MgBaHF3 (Cmcm, No. 63) | r²SCAN shifted to the HSE06 gap | refractive index n (λ → ∞): 1.58 | high-frequency dielectric constant: 2.49 | RI at 589 nm: 1.59 | Δn (long-wavelength limit): 0.042 | 589 nm birefringence: 0.048 | constringence: 53
B2 KBr | r²SCAN+rVV10 shifted to the HSE06 gap | refractive index n (λ → ∞): 1.70 | high-frequency dielectric constant: 2.90 | RI at 589 nm: 1.73 | constringence: 38 | lowest photon energy with direct absorption coefficient α_dir ≥ 1 μm⁻¹: 5.64 eV | calculated blueshift of the absorption onset from the bandgap: 0.32 eV; vs measured: KBr (Fm-3m): refractive index = 1.52 (mid-IR optics), electronic permittivity = 2.3 (square of refractive index)
C11H13N5 (C2/c) | r²SCAN+rVV10 shifted to the HSE06 gap | refractive index n (λ → ∞): 1.85 | high-frequency dielectric constant: 3.41 | RI at 589 nm: 1.91 | Δn (long-wavelength limit): 0.434 | 589 nm birefringence: 0.513 | constringence: 18
Cr2S2IBr (Pmm2) | r²SCAN+rVV10 shifted to the HSE06 gap | refractive index n (λ → ∞): 2.71 | high-frequency dielectric constant: 7.37 | RI at 589 nm: 3.15 | Δn (long-wavelength limit): 0.383 | 589 nm birefringence: 0.737 | lowest photon energy with direct absorption coefficient α_dir ≥ 1 μm⁻¹: 1.58 eV
C12H16F6N2O4V2 (P-1, No. 2) | r²SCAN+rVV10 shifted to the HSE06 gap | refractive index n (λ → ∞): 1.72 | high-frequency dielectric constant: 2.98 | RI at 589 nm: 1.76 | Δn (long-wavelength limit): 0.418 | 589 nm birefringence: 0.473 | constringence: 24
AlScAg2Se4 (Pmn2_1, No. 31) | r²SCAN+rVV10 shifted to the HSE06 gap | refractive index n (λ → ∞): 2.46 | high-frequency dielectric constant: 6.07 | RI at 589 nm: 2.65 | Δn (long-wavelength limit): 0.086 | 589 nm birefringence: 0.118 | lowest photon energy with direct absorption coefficient α_dir ≥ 1 μm⁻¹: 2.93 eV
tetragonal double perovskite Sr2CdWO6 (I4/m) | r²SCAN shifted to the HSE06 gap | refractive index n (λ → ∞): 2.06 | high-frequency dielectric constant: 4.24 | RI at 589 nm: 2.11 | Δn (long-wavelength limit): 0.006 | 589 nm birefringence: 0.002 | constringence: 27
AgAlS2 (P3m1) | r²SCAN shifted to the HSE06 gap | refractive index n (λ → ∞): 2.57 | high-frequency dielectric constant: 6.61 | RI at 589 nm: 2.72 | Δn (long-wavelength limit): 0.174 | 589 nm birefringence: 0.211 | constringence: 13; vs measured: AgAlS2 (chalcopyrite, I-42d): refractive index = 2.3